Compound & Space group & Functional & Result \\
\hline
K2Cu2USe4 & C2/m & r2SCAN+rVV10 & U spin moment magnitude (with SOC) 1.89 μB \\
CoIr6B3 & P21/m & r2SCAN meta-GGA & Co spin moment magnitude (with SOC) 2.09 μB; total spin moment M$_{spin}$ with spin–orbit coupling (SOC) 2.41 μB per formula unit \\
GdPdSbO6 & P312 & r2SCAN meta-GGA & Gd spin moment magnitude (with SOC) 6.85 μB; total spin moment M$_{spin}$ with spin–orbit coupling (SOC) 6.97 μB per formula unit \\
TaVFe & Imma & r2SCAN meta-GGA & V spin moment magnitude (with SOC) 0.35 μB; Fe spin moment magnitude (with SOC) 1.99 μB; total spin moment M$_{spin}$ with spin–orbit coupling (SOC) 1.49 μB per formula unit \\
Ba$_{2}$CuNpS$_{5}$ & Cmc2$_{1}$ & r2SCAN+rVV10 & Cu spin moment magnitude (with SOC) 0.17 μB; Np spin moment magnitude (with SOC) 2.39 μB \\
PbRhTeO6 & P-31c & r2SCAN meta-GGA & Rh spin moment magnitude (with SOC) 0.45 μB \\
Sr$_{2}$HfTcO$_{6}$ & Fm-3m & r2SCAN meta-GGA & Tc spin moment magnitude (with SOC) 1.62 μB \\
Li$_{8}$PuO$_{6}$ & R-3 & r2SCAN meta-GGA & Pu spin moment magnitude (with SOC) 3.40 μB; total spin moment M$_{spin}$ with spin–orbit coupling (SOC) 3.85 μB per formula unit \\
GdSnO & P4/nmm & r2SCAN meta-GGA & Gd spin moment magnitude (with SOC) 6.82 μB \\
Mn$_{2}$IrN & P-6m2 & r2SCAN meta-GGA & Mn spin moment magnitude (with SOC) 3.02 μB \\
PbLaPaO$_{2}$ & I4mm & r2SCAN meta-GGA & Pa spin moment magnitude (with SOC) 0.43 μB; total spin moment M$_{spin}$ with spin–orbit coupling (SOC) 0.60 μB per formula unit \\
SnVO(PO$_{4}$) & P-1 & r2SCAN+U & V spin moment magnitude (with SOC) 1.53 μB \\
K$_{3}$AcPu$_{2}$Te$_{6}$ & C2/m & r2SCAN+rVV10 & Pu spin moment magnitude (with SOC) 4.80 μB \\
GdPuBr$_{6}$ & C2 & r2SCAN+rVV10 & Gd spin moment magnitude (with SOC) 6.93 μB; Pu spin moment magnitude (with SOC) 4.63 μB; total spin moment M$_{spin}$ with spin–orbit coupling (SOC) 2.11 μB per formula unit \\
NpN$_{2}$ & Fm-3m & r2SCAN meta-GGA & Np spin moment magnitude (with SOC) 1.08 μB; N spin moment magnitude (with SOC) 0.20 μB; total spin moment M$_{spin}$ with spin–orbit coupling (SOC) 0.85 μB per formula unit \\
HfTi$_{2}$Bi & P4/mmm & r2SCAN meta-GGA & Ti spin moment magnitude (with SOC) 0.94 μB \\
CsGdTe$_{2}$ & P6$_{3}$/mmc & r2SCAN+rVV10 & Gd spin moment magnitude (with SOC) 7.01 μB \\
Ti2MnPtSb2 & R3m & r2SCAN meta-GGA & Mn spin moment magnitude (with SOC) 2.47 μB; total spin moment M$_{spin}$ with spin–orbit coupling (SOC) 0.99 μB per formula unit \\
MnH2I2 & C2/m & r2SCAN+U+rVV10 & Mn spin moment magnitude (with SOC) 4.63 μB; total spin moment M$_{spin}$ with spin–orbit coupling (SOC) 5.00 μB per formula unit \\
Ba$_{2}$Np$_{3}$Se$_{8}$ & C2/m & r2SCAN+rVV10 & Np spin moment magnitude (with SOC) 2.87 μB \\
OsRbCs2O4 & C2 & r2SCAN meta-GGA & Os spin moment magnitude (with SOC) 0.32 μB; total spin moment M$_{spin}$ with spin–orbit coupling (SOC) 0.97 μB per formula unit \\
LuCrPoO6 & P-31c & r2SCAN meta-GGA & Cr spin moment magnitude (with SOC) 2.10 μB \\
Ba$_{2}$ReO$_{3}$N & Cmcm & r2SCAN meta-GGA & Re spin moment magnitude (with SOC) 0.17 μB; total spin moment M$_{spin}$ with spin–orbit coupling (SOC) 0.41 μB per formula unit \\
CsTlMn$_{2}$Cl$_{6}$ & C2/c & r2SCAN+U+rVV10 & Mn spin moment magnitude (with SOC) 4.30 μB \\